{"compound": "monoclinic Li5Fe3(PO4)4", "space_group": "P21/c", "method": "r²SCAN+U", "energy of formation [eV per atom]": -2.39}
{"compound": "Sc2MgAu2Zn2Al", "space_group": "P-4m2", "method": "DFT (r2SCAN)", "interband ε2 (0.5 eV)": 17, "interband ε2 (0.75 eV)": 32, "interband ε2 (1 eV)": 40, "interband ε2 (1.25 eV)": 35, "interband ε2 (1.5 eV)": 27, "interband ε2 (2 eV)": 13}
{"compound": "tetragonal YBi2O4Cl", "space_group": "P4/mmm", "system": "at 300 kelvin", "method": "DFT (r2SCAN)", "cubic forces at classical thermal displacements percent of harmonic": 15, "four phonon percent of heat carrying phonons scattering": 9, "tunnelling percent of conductivity": 4}
{"compound": "orthorhombic V2MoZn", "space_group": "Cmmm", "method": "DFT (r2SCAN)", "remark": "With all its spins parallel, the crystal lies 34 meV per spin above this order in r2SCAN, which is far less than in the model. So its spins don't follow the model, and none of these values can be relied on", "mean spins with what they induce (V) [μB]": 1.36}
{"compound": "orthorhombic HgZnS2", "space_group": "Pna21", "system": "ε_biax = +2% in the (001) plane", "method": "hybrid DFT (HSE06)", "lowest optical phonon at the zone centre (negative if imaginary) [cm⁻¹]": 32.93}
{"compound": "orthorhombic AgTaS3", "space_group": "Cmcm", "method": "HSE06 + spin-orbit coupling", "undoped Seebeck coefficient with scattering by density of states (300 K) [μV/K]": -43, "undoped Seebeck coefficient with scattering by density of states (600 K) [μV/K]": 6, "undoped Seebeck coefficient with scattering by density of states (900 K) [μV/K]": 28}
{"compound": "rhombohedral Cr4SnSe8", "space_group": "R-3m", "method": "DFT (r2SCAN)", "rms displacement at 298 K (Cr, c) [Å]": 0.110, "rms displacement at 298 K (Cr, perpendicular to c) [Å]": 0.105, "rms displacement at 298 K (Sn, c) [Å]": 0.099, "rms displacement at 298 K (Sn, perpendicular to c) [Å]": 0.128, "rms displacement at 298 K (Se, c) [Å]": 0.114, "rms displacement at 298 K (Se, perpendicular to c) [Å]": 0.104}
{"compound": "fergusonite LaNbO4", "method": "DFT (PBE)", "energy of formation [eV per atom]": -3.15}
{"compound": "monoclinic Li3Dy2ErS6", "space_group": "C2/m", "method": "DFT (r2SCAN)", "distance to the next valence band [eV]": 0.06}
{"compound": "orthorhombic Sc5AsS4", "space_group": "Immm", "method": "DFT (r2SCAN)", "lattice constant a [Å]": 3.730, "lattice constant b [Å]": 5.262, "lattice constant c [Å]": 18.60, "density [g/cm³]": 3.893, "mean distance to the nearest neighbour [Å]": 2.620}
{"compound": "tetragonal BaMgBiF", "space_group": "P4/nmm", "system": "+2% (001) biaxial strain, out-of-plane dimension fixed", "method": "DFT (PBEsol)", "remark": "doubtful", "static permittivity": 19.8}
{"compound": "triclinic CrNpO4(OH)2", "space_group": "P-1", "method": "r²SCAN+U", "magnetisation [T]": 0.33}
{"compound": "tetragonal Ca3Cu2O4Cl2", "space_group": "I4/mmm", "method": "DFT (r2SCAN)", "elastic constant (C11) [GPa]": 225, "elastic constant (C12) [GPa]": 98.5, "elastic constant (C13) [GPa]": 32.2, "elastic constant (C33) [GPa]": 50.2, "elastic constant (C44) [GPa]": 33.4, "elastic constant (C66) [GPa]": 89.6}
{"compound": "orthorhombic LaBrI2", "space_group": "Cmcm", "system": "ε_biax = -3% in the (010) plane", "method": "r²SCAN+D3(BJ)", "volume [Å³ per atom]": 35.8}
{"compound": "monoclinic CdSnSbP", "space_group": "Cc", "method": "r²SCAN+rVV10", "elastic constant (C46) [GPa]": -0.5}
{"compound": "orthorhombic Ra4Cu2Sc2O9", "space_group": "Fmmm", "method": "r²SCAN+U", "energy of formation [eV per atom]": -2.67}
{"compound": "triclinic BiB4O6(OH)3", "space_group": "P-1", "method": "r²SCAN+rVV10", "mean on site force constant (Bi) [N/m]": 219, "mean on site force constant (H) [N/m]": 248, "mean on site force constant (B) [N/m]": 639, "mean on site force constant (O) [N/m]": 446}
{"compound": "tetragonal CaZnO2", "space_group": "P4/mmm", "method": "PBE0@PBE", "calculated band gap [eV]": 3.11}
{"compound": "alpha-SrSiO3", "space_group": "C2/c", "method": "hybrid DFT (HSE06)", "calculated least direct gap [eV]": 6.48, "calculated band gap with spin-orbit coupling [eV]": 6.42}
{"compound": "Ca2RuPdZn", "space_group": "Imm2", "method": "DFT (r2SCAN)", "lattice constant a [Å]": 4.162, "lattice constant b [Å]": 8.773, "lattice constant c [Å]": 5.668, "density [g/cm³]": 5.665, "mean distance to the nearest neighbour [Å]": 2.713}
{"compound": "Cs2RbGe2Br7", "space_group": "C2/m", "system": "Cs vacancy, in equilibrium with the phases into which the crystal would decompose", "method": "r²SCAN+rVV10 with HSE06 band edges", "formation energy with Fermi level in mid gap [eV]": -0.08}
{"compound": "orthorhombic PtSiO4", "space_group": "Imma", "method": "DFT (r2SCAN)", "net moment [μB per atom]": 0.00}
{"compound": "cubic HfCrFeAl", "space_group": "F-43m", "system": "neutral hafnium vacancy, 32-atom supercell", "method": "SCAN+rVV10", "remark": "doubtful", "calculated gap between filled and empty levels [eV]": 0.000}
{"compound": "AlSbO4", "space_group": "R32", "method": "DFT (r2SCAN)", "density [g/cm³]": 2.91, "energy above competing phases [meV/atom]": 348, "cohesive energy [eV/atom]": 4.88}
{"compound": "rhombohedral BeMg3S2Te2", "space_group": "R3m", "method": "DFT (PBEsol)", "mean electron mass [electron masses]": 0.24}
{"compound": "Heusler Ni2NbGa", "method": "DFT (PBEsol)", "density [g/cm³]": 9.01, "energy above competing phases [meV/atom]": 40, "states at Fermi level [per eV per atom]": 0.55}
{"compound": "ZrTaGa2", "space_group": "Pnma", "method": "DFT (r2SCAN)", "electrons per atom (filled shells, Zr 4d)": 3.1, "band centre from the Fermi level (filled shells, Zr 4d) [eV]": -1.85, "electrons per atom (filled shells, Ta 5d)": 4.0, "band centre from the Fermi level (filled shells, Ta 5d) [eV]": -1.66, "electrons per atom (filled shells, Ga 4s)": 1.0, "band centre from the Fermi level (filled shells, Ga 4s) [eV]": -6.92}
{"compound": "CaScSb2", "space_group": "R-3m", "method": "r²SCAN+rVV10", "shear modulus [GPa]": 17.4, "Young's modulus [GPa]": 47.1, "Poisson ratio": 0.35, "density [g/cm³]": 4.81, "hydrostatic bulk modulus [GPa]": 52.3, "universal anisotropy index": 7.2}
{"compound": "monoclinic C7H6CoN4", "space_group": "C2/c", "method": "r²SCAN+rVV10", "gap slope with pressure [meV/GPa]": -20.3, "calculated gap slope with log volume [eV]": 0.33, "calculated least direct gap slope with log volume [eV]": 0.35, "log moment slope with log volume": 0.02, "hydrostatic bulk modulus [GPa]": 16.0}
{"compound": "triclinic Zn10S2TeSe7", "space_group": "P1", "system": "two solute atoms far from each other", "method": "DFT (r2SCAN)", "calculated widest gap near the Fermi level [eV]": 1.917, "calculated gap between filled and empty levels [eV]": 1.917}
{"compound": "monoclinic BaS2", "space_group": "C2/c", "system": "holes", "method": "HSE06 + spin-orbit coupling", "Seebeck coefficient at 300 K (doping 1e+18 per cm³) [μV/K]": 670, "Seebeck coefficient at 300 K (doping 1e+19 per cm³) [μV/K]": 472, "Seebeck coefficient at 300 K (doping 1e+20 per cm³) [μV/K]": 277, "Seebeck coefficient at 300 K (doping 1e+21 per cm³) [μV/K]": 107}
{"compound": "monoclinic In2SnBi2", "space_group": "C2/m", "method": "r²SCAN+rVV10", "density [g/cm³]": 8.74, "energy above competing phases [meV/atom]": 124, "cohesive energy [eV/atom]": 2.68, "states at Fermi level [per eV per atom]": 0.42}